[r²SCAN with HSE06 band edges] triclinic FLa3Mo4O16 (P-1), Cl-on-O substitution (ClO), site multiplicity 2, Wyckoff letter i, coordinates 0.45, 0.83, 0.0 (remark: further charges may be stable): ZPL energy for hole capture by the 0 charge state = 3.83 eV, Franck-Condon shift dFC for capture of a hole by a center of charge 0 = 1.24 eV, mean energy of the phonons coupled to hole capture by a centre of charge 0 = 68 meV, classical hole capture barrier (q = 0) = 1.36 eV, peak emission energy Eem for hole capture at charge 0 (if radiative) = 2.59 eV, emission FWHM at room temperature for hole capture in charge state 0 = 0.73 eV
[r²SCAN with HSE06 band edges] Zr3SiO8 (I-42m), Ni on Zr's site, site 4d at 0 0.5 0.25: zero-phonon line (ZPL) for electron capture at q = -1 = 3.59 eV, reorganisation energy λ for electron capture by a centre of charge -1 = 0.93 eV, ⟨ħω⟩ (e⁻ capture, initial q = -1) = 63 meV, lower bound to the Huang-Rhys S factor for electron capture at a centre in charge state -1 = 14.9, PL band maximum ħω_max for radiative capture of a CBM electron in charge state -1 = 2.66 eV
[r²SCAN with HSE06 band edges] alpha-cristobalite germanium(IV) oxide, Cr-on-Ge substitution (CrGe): zero-phonon line (ZPL) for electron capture at q = +1 = 3.01 eV
[r²SCAN with HSE06 band edges] zinc-blende beryllium monosulfide (F-43m), vacancy on the S sublattice (VS): ZPL energy for hole capture by the +1 charge state = 2.11 eV, mean energy of the phonons coupled to hole capture by a centre of charge +1 = 53 meV
[r²SCAN with HSE06 band edges] cubic La2Zr2O7 (lanthanum zirconium oxide) (Fd-3m), Co-on-Zr substitution (CoZr) (remark: further charges may be stable): ZPL energy for hole capture by the -2 charge state = 2.82 eV, Franck-Condon shift dFC for capture of a hole by a center of charge -2 = 0.86 eV, mean energy of the phonons coupled to hole capture by a centre of charge -2 = 62 meV, lower limit on the Huang–Rhys factor for hole capture by a center of charge -2 = 13.9, peak emission energy Eem for hole capture at charge -2 (if radiative) = 1.96 eV
[r²SCAN with HSE06 band edges] β-Si3N4 (P63/m), N on Si's site: zero-phonon line (ZPL) for electron capture at q = -1 = 2.94 eV, reorganisation energy λ for electron capture by a centre of charge -1 = 2.75 eV
[r²SCAN with HSE06 band edges] rock-salt MgS (Fm-3m), Dy on Mg's site (remark: further charges may be stable): ZPL energy for hole capture by the 0 charge state = 3.58 eV, Franck-Condon shift dFC for capture of a hole by a center of charge 0 = 0.42 eV, mean energy of the phonons coupled to hole capture by a centre of charge 0 = 42 meV, lower limit on the Huang–Rhys factor for hole capture by a center of charge 0 = 9.9, classical hole capture barrier (q = 0) = 5.99 eV, peak emission energy Eem for hole capture at charge 0 (if radiative) = 3.17 eV
[r²SCAN with HSE06 band edges] orthorhombic CdCu2Se4Si (Pmn21), vacancy on the Se sublattice (VSe), crystallographic site 4b, atomic coordinates (0.23, 0.16, 0.64): zero-phonon line (ZPL) for electron capture at q = +2 = 0.97 eV, reorganisation energy λ for electron capture by a centre of charge +2 = 0.30 eV, ⟨ħω⟩ (e⁻ capture, initial q = +2) = 27 meV, lower bound to the Huang-Rhys S factor for electron capture at a centre in charge state +2 = 11.3, classical barrier for electron capture by multiphonon emission at a center of charge +2 = 0.37 eV, PL band maximum ħω_max for radiative capture of a CBM electron in charge state +2 = 0.67 eV
[r²SCAN with HSE06 band edges] orthorhombic dicalcium silicide (Pnma), Ni-on-Ca substitution (NiCa), on the 4c site with fractional coordinates (0.15, 0.25, 0.58): zero-phonon line (ZPL) for electron capture at q = 0 = 0.38 eV, reorganisation energy λ for electron capture by a centre of charge 0 = 0.16 eV, ⟨ħω⟩ (e⁻ capture, initial q = 0) = 23 meV, lower bound to the Huang-Rhys S factor for electron capture at a centre in charge state 0 = 6.7, classical barrier for electron capture by multiphonon emission at a center of charge 0 = 0.08 eV, PL band maximum ħω_max for radiative capture of a CBM electron in charge state 0 = 0.23 eV
[r²SCAN with HSE06 band edges] cubic Cu3Sb4Y3 (I-43d), O-on-Sb substitution (OSb): zero-phonon line (ZPL) for electron capture at q = +1 = 0.32 eV, reorganisation energy λ for electron capture by a centre of charge +1 = 0.41 eV, ⟨ħω⟩ (e⁻ capture, initial q = +1) = 5 meV, lower bound to the Huang-Rhys S factor for electron capture at a centre in charge state +1 = 79.2, classical barrier for electron capture by multiphonon emission at a center of charge +1 = 0.00 eV
[r²SCAN with HSE06 band edges] orthorhombic O9S2TlV (P212121), Cr-on-vanadium substitution (Cr(V)): zero-phonon line (ZPL) for electron capture at q = +1 = 2.27 eV, reorganisation energy λ for electron capture by a centre of charge +1 = 0.79 eV, ⟨ħω⟩ (e⁻ capture, initial q = +1) = 89 meV, classical barrier for electron capture by multiphonon emission at a center of charge +1 = 0.69 eV, PL band maximum ħω_max for radiative capture of a CBM electron in charge state +1 = 1.48 eV, emission FWHM at room temperature for electron capture in charge state +1 = 0.65 eV
[r²SCAN with HSE06 band edges] rhombohedral IrF3 (iridium(III) fluoride) (R-3c), vacancy on the F sublattice (VF) (remark: further charges may be stable): ZPL energy for hole capture by the -1 charge state = 1.62 eV, Franck-Condon shift dFC for capture of a hole by a center of charge -1 = 0.17 eV, mean energy of the phonons coupled to hole capture by a centre of charge -1 = 38 meV, lower limit on the Huang–Rhys factor for hole capture by a center of charge -1 = 4.5, classical hole capture barrier (q = -1) = 3.11 eV, peak emission energy Eem for hole capture at charge -1 (if radiative) = 1.45 eV
[DD-RSH-CAM] rock-salt magnesium monoxide, Ni interstitial defect (Ni(i)): zero-phonon line (ZPL) for electron capture at q = +2 = 4.39 eV, reorganisation energy λ for electron capture by a centre of charge +2 = 1.66 eV, ⟨ħω⟩ (e⁻ capture, initial q = +2) = 75 meV, lower bound to the Huang-Rhys S factor for electron capture at a centre in charge state +2 = 22.2, classical barrier for electron capture by multiphonon emission at a center of charge +2 = 1.12 eV, PL band maximum ħω_max for radiative capture of a CBM electron in charge state +2 = 2.73 eV
[r²SCAN with HSE06 band edges] hexagonal BBaF2GaO3 (P63/m), Si-on-Ga substitution (SiGa): ZPL energy for hole capture by the 0 charge state = 6.16 eV, Franck-Condon shift dFC for capture of a hole by a center of charge 0 = 2.49 eV, mean energy of the phonons coupled to hole capture by a centre of charge 0 = 56 meV, lower limit on the Huang–Rhys factor for hole capture by a center of charge 0 = 44.6, classical hole capture barrier (q = 0) = 1.36 eV, peak emission energy Eem for hole capture at charge 0 (if radiative) = 3.67 eV
[r²SCAN with HSE06 band edges] SrGa2O4 (P21/c), interstitial Ga (remark: further charges may be stable): ZPL energy for hole capture by the +1 charge state = 2.53 eV, Franck-Condon shift dFC for capture of a hole by a center of charge +1 = 1.43 eV, mean energy of the phonons coupled to hole capture by a centre of charge +1 = 43 meV, lower limit on the Huang–Rhys factor for hole capture by a center of charge +1 = 33.1, classical hole capture barrier (q = +1) = 0.21 eV, peak emission energy Eem for hole capture at charge +1 (if radiative) = 1.10 eV
[r²SCAN+rVV10 with HSE06 band edges] AgAlTe2 (I-42d), F on Te's site: ZPL energy for hole capture by the 0 charge state = 1.45 eV, Franck-Condon shift dFC for capture of a hole by a center of charge 0 = 0.69 eV, mean energy of the phonons coupled to hole capture by a centre of charge 0 = 23 meV, lower limit on the Huang–Rhys factor for hole capture by a center of charge 0 = 29.7, classical hole capture barrier (q = 0) = 0.21 eV, peak emission energy Eem for hole capture at charge 0 (if radiative) = 0.76 eV
[r²SCAN+rVV10 with HSE06 band edges] orthorhombic I4Na2Pb (Cmmm), vacancy on the I sublattice (VI), 4g (0.24, 0, 0) (remark: further charges may be stable): ZPL energy for hole capture by the 0 charge state = 2.14 eV, Franck-Condon shift dFC for capture of a hole by a center of charge 0 = 0.94 eV, mean energy of the phonons coupled to hole capture by a centre of charge 0 = 10 meV, lower limit on the Huang–Rhys factor for hole capture by a center of charge 0 = 95.8, classical hole capture barrier (q = 0) = 0.39 eV, peak emission energy Eem for hole capture at charge 0 (if radiative) = 1.20 eV
[r²SCAN with HSE06 band edges] monoclinic O6Si2Ti (C2/c), Ti self-interstitial (Ti(i)) (remark: further charges may be stable): ZPL energy for hole capture by the +2 charge state = 3.03 eV, Franck-Condon shift dFC for capture of a hole by a center of charge +2 = 0.64 eV, mean energy of the phonons coupled to hole capture by a centre of charge +2 = 88 meV, lower limit on the Huang–Rhys factor for hole capture by a center of charge +2 = 7.2, classical hole capture barrier (q = +2) = 2.25 eV, peak emission energy Eem for hole capture at charge +2 (if radiative) = 2.39 eV
[r²SCAN+rVV10 with HSE06 band edges] triclinic S3SiTl2 (P-1), vacancy on the S sublattice (VS), site multiplicity 2, Wyckoff letter i, coordinates 0.13, 0.51, 0.23 (remark: further charges may be stable): zero-phonon line (ZPL) for electron capture at q = +1 = 1.79 eV, reorganisation energy λ for electron capture by a centre of charge +1 = 0.89 eV, ⟨ħω⟩ (e⁻ capture, initial q = +1) = 32 meV, classical barrier for electron capture by multiphonon emission at a center of charge +1 = 0.23 eV, PL band maximum ħω_max for radiative capture of a CBM electron in charge state +1 = 0.90 eV, emission FWHM at room temperature for electron capture in charge state +1 = 0.54 eV
[r²SCAN with HSE06 band edges] rhombohedral BCl2O3RbZn2 (R32), Be-on-B substitution (BeB) (remark: further charges may be stable): zero-phonon line (ZPL) for electron capture at q = 0 = 3.50 eV, reorganisation energy λ for electron capture by a centre of charge 0 = 0.97 eV, ⟨ħω⟩ (e⁻ capture, initial q = 0) = 76 meV, classical barrier for electron capture by multiphonon emission at a center of charge 0 = 1.66 eV, PL band maximum ħω_max for radiative capture of a CBM electron in charge state 0 = 2.54 eV, emission FWHM at room temperature for electron capture in charge state 0 = 0.67 eV
[r²SCAN with HSE06 band edges] kesterite Ag2Se4SiZn, Si antisite on the Zn site (SiZn): zero-phonon line (ZPL) for electron capture at q = +1 = 1.14 eV, reorganisation energy λ for electron capture by a centre of charge +1 = 1.06 eV
[r²SCAN+rVV10 with HSE06 band edges] HgCdTe2 (Pmn21), interstitial Cd (remark: further charges may be stable): ZPL energy for hole capture by the +1 charge state = 0.45 eV, Franck-Condon shift dFC for capture of a hole by a center of charge +1 = 0.04 eV, peak emission energy Eem for hole capture at charge +1 (if radiative) = 0.41 eV, emission FWHM at room temperature for hole capture in charge state +1 = 0.11 eV
[r²SCAN with HSE06 band edges] tetragonal ordered MgSe0.2S0.8 (I4/mmm), vacancy on the S sublattice (VS), 4e (0, 0, 0.1) (remark: further charges may be stable): ZPL energy for hole capture by the +1 charge state = 2.23 eV, Franck-Condon shift dFC for capture of a hole by a center of charge +1 = 0.78 eV, mean energy of the phonons coupled to hole capture by a centre of charge +1 = 35 meV, lower limit on the Huang–Rhys factor for hole capture by a center of charge +1 = 22.2, classical hole capture barrier (q = +1) = 0.68 eV, peak emission energy Eem for hole capture at charge +1 (if radiative) = 1.45 eV
[r²SCAN with HSE06 band edges] cerussite (lead(II) carbonate) (Pnma), F-on-O substitution (FO), Wyckoff position 8d at (0.09, 0.04, 0.82): ZPL energy for hole capture by the -1 charge state = 2.73 eV, Franck-Condon shift dFC for capture of a hole by a center of charge -1 = 1.29 eV, mean energy of the phonons coupled to hole capture by a centre of charge -1 = 84 meV, classical hole capture barrier (q = -1) = 0.41 eV, peak emission energy Eem for hole capture at charge -1 (if radiative) = 1.45 eV, emission FWHM at room temperature for hole capture in charge state -1 = 0.80 eV
[r²SCAN with HSE06 band edges] hexagonal HLaPo (P-6m2), Ti-on-La substitution (TiLa): ZPL energy for hole capture by the 0 charge state = 1.42 eV, Franck-Condon shift dFC for capture of a hole by a center of charge 0 = 0.65 eV, mean energy of the phonons coupled to hole capture by a centre of charge 0 = 40 meV, lower limit on the Huang–Rhys factor for hole capture by a center of charge 0 = 16.4, classical hole capture barrier (q = 0) = 0.22 eV, peak emission energy Eem for hole capture at charge 0 (if radiative) = 0.77 eV
[r²SCAN with HSE06 band edges] orthorhombic Ba2CaF6 (Immm), Li-on-Ca substitution (LiCa) (remark: further charges may be stable): zero-phonon line (ZPL) for electron capture at q = 0 = 5.99 eV, reorganisation energy λ for electron capture by a centre of charge 0 = 2.70 eV, ⟨ħω⟩ (e⁻ capture, initial q = 0) = 51 meV, lower bound to the Huang-Rhys S factor for electron capture at a centre in charge state 0 = 52.6, classical barrier for electron capture by multiphonon emission at a center of charge 0 = 1.00 eV, PL band maximum ħω_max for radiative capture of a CBM electron in charge state 0 = 3.29 eV
[r²SCAN with HSE06 band edges] rhombohedral barium metatitanate, Fe interstitial defect (Fe(i)): ZPL energy for hole capture by the +2 charge state = 2.49 eV, Franck-Condon shift dFC for capture of a hole by a center of charge +2 = 0.98 eV, mean energy of the phonons coupled to hole capture by a centre of charge +2 = 67 meV, lower limit on the Huang–Rhys factor for hole capture by a center of charge +2 = 14.7, peak emission energy Eem for hole capture at charge +2 (if radiative) = 1.51 eV
[r²SCAN with HSE06 band edges] hexagonal BO9Tb3W (P63), H interstitial defect (H(i)): ZPL energy for hole capture by the 0 charge state = 3.64 eV, Franck-Condon shift dFC for capture of a hole by a center of charge 0 = 0.92 eV, mean energy of the phonons coupled to hole capture by a centre of charge 0 = 84 meV, lower limit on the Huang–Rhys factor for hole capture by a center of charge 0 = 11.0, classical hole capture barrier (q = 0) = 2.00 eV, peak emission energy Eem for hole capture at charge 0 (if radiative) = 2.72 eV
[r²SCAN with HSE06 band edges] strontianite (strontium carbonate), Na-on-Sr substitution (NaSr) (remark: further charges may be stable): zero-phonon line (ZPL) for electron capture at q = 0 = 4.77 eV, reorganisation energy λ for electron capture by a centre of charge 0 = 1.14 eV, ⟨ħω⟩ (e⁻ capture, initial q = 0) = 66 meV, lower bound to the Huang-Rhys S factor for electron capture at a centre in charge state 0 = 17.3, classical barrier for electron capture by multiphonon emission at a center of charge 0 = 2.89 eV, PL band maximum ħω_max for radiative capture of a CBM electron in charge state 0 = 3.63 eV
[r²SCAN with HSE06 band edges] rhombohedral AuFO (R-3), F antisite on the O site (FO): ZPL energy for hole capture by the 0 charge state = 1.87 eV, Franck-Condon shift dFC for capture of a hole by a center of charge 0 = 0.22 eV, mean energy of the phonons coupled to hole capture by a centre of charge 0 = 56 meV, classical hole capture barrier (q = 0) = 3.15 eV, peak emission energy Eem for hole capture at charge 0 (if radiative) = 1.65 eV, emission FWHM at room temperature for hole capture in charge state 0 = 0.29 eV
[r²SCAN with HSE06 band edges] cubic ordered AlSb0.125As0.875 (F-43m), Sb antisite on the Al site (SbAl), 16e (0.62, 0.62, 0.62) (remark: further charges may be stable): ZPL energy for hole capture by the 0 charge state = 1.02 eV, Franck-Condon shift dFC for capture of a hole by a center of charge 0 = 0.23 eV, mean energy of the phonons coupled to hole capture by a centre of charge 0 = 27 meV, lower limit on the Huang–Rhys factor for hole capture by a center of charge 0 = 8.4, classical hole capture barrier (q = 0) = 0.68 eV, peak emission energy Eem for hole capture at charge 0 (if radiative) = 0.79 eV
[r²SCAN with HSE06 band edges] tetragonal silver gallium disulfide, Co-on-Ga substitution (CoGa): zero-phonon line (ZPL) for electron capture at q = 0 = 1.35 eV, reorganisation energy λ for electron capture by a centre of charge 0 = 0.16 eV, PL band maximum ħω_max for radiative capture of a CBM electron in charge state 0 = 1.19 eV, emission FWHM at room temperature for electron capture in charge state 0 = 0.22 eV